We ran r2SCAN+rVV10 on 45.4ZnO·30.9SiO2·20.6WO3·3.1In2O3 glass (remark: a learned potential made the glass) and found that its mean Born charge of In is 3.51 e, its mean Born charge of O is -1.80 e, its mean Born charge of Si is 3.31 e, its mean Born charge of W is 4.75 e and its mean Born charge of Zn is 2.22 e.

We ran r2SCAN+U on MgNiP2O7 [P-1] and found that its average Bader volume per Mg atom is 4.8 Å^3, its average Bader volume per Ni atom is 10.1 Å^3, its average Bader volume per P atom is 2.7 Å^3 and its average Bader volume per O atom is 14.1 Å^3.

We ran r2SCAN+rVV10 on TlUO3Cl [P2_1/m] and found that its hole mass along the b-axis is 3.1 m₀, its effective mass of holes at an angle of 10° to [10−1] is 3.4 m₀ and its effective mass of holes at an angle of 2° to [101] is 12 m₀.

When CaNi [P6_3/mmc] is calculated with r2SCAN+rVV10, the Ca 3d projected DOS at the Fermi level (states/eV per Ca atom) is 0.38 and the Ni 3d projected DOS at the Fermi level (states/eV per Ni atom) is 0.60.

We ran r2SCAN + SOC on 3R-calcium digermanide (remark: The undoped crystal's own electrons and holes change the coefficient by 10 μV/K or more up to 10²⁰ per cm³ at 300 K, up to 10²⁰ at 600 K and up to 10²⁰ at 900 K, and the second set's often at heavier doping and lower temperature too. Those values, of which some even have their sign reversed, hang on the overlap, and on giving electrons and holes the same relaxation time. r2SCAN can close a real gap) and found that its Seebeck coefficient S (undoped, DOS scattering, 300 K) is 15 uV/K, its Seebeck coefficient S (undoped, DOS scattering, 600 K) is 54 uV/K and its Seebeck coefficient S (undoped, DOS scattering, 900 K) is 65 uV/K.

When AgAuCl4 [C2/c] is calculated with r2SCAN+rVV10, the exfoliation energy per unit area is 15.0 meV/Å^2, the E_exfoliation is 65 meV atom⁻¹, the ionisation energy I of the free-standing layer is 7.00 eV and the monolayer electron affinity is 5.91 eV.

We ran r2SCAN on Ba2ZrO4 [Pbam] and found that its electric field gradient Vzz at Ba is -19.8 ×10²¹ V/m², its EFG asymmetry parameter η at the Ba site is 0.25, its magnitude of the Ba quadrupole coupling constant is 113 MHz, its maximum barium nuclear quadrupole resonance (NQR) frequency is 57.0 MHz, its electric field gradient Vzz at Zr is 14.2 ×10²¹ V/m² and its EFG asymmetry parameter η at the Zr site is 0.95.

When Ge10As15Se75 glass is calculated with r2SCAN (remark: a learned potential made the glass), the static dielectric constant ε0 is 9.063.

When holes in Tl2HgSiSe4 [I-42m] is calculated with HSE06 + SOC, the maximum power factor divided by relaxation time at room temperature is 5.6 ×10¹⁰ W/(m K² s), the maximum power factor divided by relaxation time at 600 K is 12 ×10¹⁰ W/(m K² s) and the maximum power factor divided by relaxation time at 900 K is 19 ×10¹⁰ W/(m K² s).

We ran HSE06+BSE on CsKPtH2 [R3m] (in the CsRbPtH2 lattice) and found that its optical gap (lowest bright exciton) is 1.756 eV.

We ran optB86b-vdW on Ca8SnN2 [Immm] and found that its sliding energy barrier is 9.91 meV/Å^2 and its barrier height for layer gliding (at the higher-barrier gap where there are two) is 9.91 meV/Å^2.

We ran r2SCAN+U on Ba2Ni(BO3)2 [R-3m] and found that its effective mass of holes in the a–b plane is 1.4 m₀ and its effective hole mass along the crystallographic c axis is 7.8 m₀.

When Si on B's site in BN [F-43m] (in the growth that favours it most) is calculated with r2SCAN with HSE06 band edges (remark: further charges may be stable), the defect formation energy at the valence band maximum (q = +1) is -0.40 eV.

We ran r2SCAN on La3Ag9Al2 [Immm] and found that its g(EF) is 0.55 per eV per atom.

We ran r2SCAN+rVV10 on C6H6N4 [P21/c] and found that its me* is 2.60 m₀.

We ran HSE06 + SOC on chalcopyrite ZnGeSb2 [I-42d] and found that its a-axis Seebeck coefficient αa (undoped, T = 300 K) is -268 uV/K, its a-axis Seebeck coefficient αa (undoped, T = 600 K) is -170 uV/K, its a-axis Seebeck coefficient αa (undoped, T = 900 K) is -135 uV/K, its Seebeck tensor component Scc at room temperature without doping is -172 uV/K, its Seebeck tensor component Scc at 600 K without doping is -141 uV/K and its Seebeck tensor component Scc at 900 K without doping is -119 uV/K.

When Eu5Pt2 [C2/c] is calculated with r2SCAN, the crystallographic density Dx is 8.83 g/cm³, the ΔE vs. competing phases is -4 meV atom⁻¹, the cohesive energy Ec is 3.92 eV/atom and the total DOS at the Fermi energy is 0.77 per eV per atom.

When ordered Si0.25Ge0.75O2 [P-4] ((001) biaxial strain, ε = -2.4%) is calculated with rigid-ion Morse (force field) (remark: without LO-TO splitting), the highest-frequency Γ mode without LO–TO splitting is 1118 1/cm.

When La4N2S3 [C2/m] is calculated with r2SCAN+rVV10, the ΔEf is -2.22 eV/atom.

We ran r2SCAN+U on Ce2Hf2O7 [Fd-3m] and found that its electric field gradient Vzz at Hf is 27.2 ×10²¹ V/m², its EFG asymmetry parameter η at the Hf site is 0.00, its magnitude of the Hf quadrupole coupling constant is 2213 MHz and its maximum hafnium nuclear quadrupole resonance (NQR) frequency is 474 MHz.

We ran r2SCAN + SOC on SbAsSe3 [Pnma] and found that its VB spin splitting is 0.00 meV, its valence-band spin-splitting coefficient α is 0.00 eV Å, its spin splitting of the conduction band is 0.00 meV and its spin-splitting parameter α of the conduction band is 0.00 eV Å.

We ran r2SCAN+rVV10 on TlSn2Br6 [C2/m] and found that its lightness (L*) is 49, its colour parameter a* is 17, its CIELAB b* is 13 and its CIE 1976 a,b chroma is 21.

We ran r2SCAN+U and HSE06 on AgCoF5 [C2/c] and found that its optical dielectric constant is 3.10, its ionic contribution to the dielectric constant is 3.89, its real part of the refractive index is 1.76, its birefringence magnitude is 0.364, its sub-gap reflectivity R is 0.076 and its αe is 9.41 Å³ per formula unit.

We ran SevenNet-0 (machine-learned potential) on Sr5CaAg4Zn2 [C2/m] (P = 2 GPa) and found that its lowest zone-center optical phonon frequency (negative if imaginary) is 32.67 1/cm.